| compound | space group | method | result |
|---|---|---|---|
| VAl | P-6m2 | LAK | volume of the conventional unit cell 29.13 Å³; number of formula units Z 1 |
| NbFr₂I₂Br₄ | I4/mmm | r²SCAN+rVV10 | volume of the unit cell (Z = 2) 688.1 Å³ |
| Na₄BaAs₂ (sodium barium arsenide) | R3̄m | WC | cell volume V (hexagonal axes, 21 atoms) 561.4 Å³ |
| indium | I4/mmm | optB88-vdW | unit cell volume 56.31 Å³; number of atoms in the cell 2 |
| Pd₃Sb (palladium antimonide) | Pm3̄m | r2SCAN meta-GGA | cell volume 65.23 Å³; number of formula units Z 1 |
| HfSn₂GeAs₄ | Cm | HSE06 hybrid DFT | cell volume V 467.2 Å³; number of atoms in the cell 16 |
| Zr₂AuZn intermetallic | Amm2 | r2SCAN meta-GGA | unit-cell volume 156.3 Å³; number of atoms in the cell 8 |
| ordered Sn₀.₅Si₀.₅ | Cm | DFT (PBEsol) | unit-cell volume (20 atoms) 532.5 Å³ |
| CuBiO2 | P4mm | MACE-MPA-0 (machine-learned potential) | unit cell volume 61.73 Å³; number of atoms in the cell 4; volume per atom 15.43 Å³ |
| tetradymite-type Sb2SeTe2 | R-3m | rVV10 | volume of the conventional unit cell (hexagonal axes, Z = 3) 483.6 Å³; volume per atom 32.24 Å³ |
| ClO₂BF₄ | Cc | r²SCAN+D4 | volume of the unit cell (Z = 4) 411.2 Å³ |
| TaSr₂NO₃ | Immm | r2SCAN meta-GGA | unit cell volume (14 atoms) 206.6 Å³ |
| Ti₄Co₄SnSb₃ (titanium cobalt tin antimonide) | P4̄3m | r2SCAN meta-GGA | volume of the conventional unit cell (Z = 1) 202.0 Å³; volume per atom 16.83 Å³ |
| Ga₁₅ZnCu₁₅CaTe₃₂ | P1 | r2SCAN meta-GGA | unit cell volume (64 atoms) 1780 Å³; volume per atom 27.82 Å³ |
| Sc₂Ni₃Ge₂ (scandium nickel germanide) | Cm | MACE-MPA-0 (machine-learned potential) | unit cell volume (Z = 2) 210.5 Å³ |
| SrAg₂Se₂ (strontium silver selenide) | P3̄m1 | r2SCAN meta-GGA | unit cell volume (5 atoms) 124.2 Å³; volume per atom 24.84 Å³ |